At the DFT-r2SCAN level, Ca4MgSe3F4 in R-3m shows a unit cell volume (hexagonal axes) of 674.3 Å³ and a number of formula units Z of 3.